According to HSE06+SOC, p-type conduction in YInTeO6 [P-31c] (remark: The holes are so heavy that they may hop rather than move in bands, which the calculation assumes) has a 600 K Seebeck coefficient when doped to 1e+18 carriers per cubic centimeter of 883 μV/K, a 600 K Seebeck coefficient when doped to 1e+19 carriers per cubic centimeter of 684 μV/K, a 600 K Seebeck coefficient when doped to 1e+20 carriers per cubic centimeter of 486 μV/K and a 600 K Seebeck coefficient when doped to 1e+21 carriers per cubic centimeter of 289 μV/K.

At the HSE06+SOC level, holes in ScAlWO6 [P-31c] shows a 600 K Seebeck coefficient when doped to 1e+18 carriers per cubic centimeter of 807 μV/K, a 600 K Seebeck coefficient when doped to 1e+19 carriers per cubic centimeter of 609 μV/K, a 600 K Seebeck coefficient when doped to 1e+20 carriers per cubic centimeter of 411 μV/K and a 600 K Seebeck coefficient when doped to 1e+21 carriers per cubic centimeter of 217 μV/K.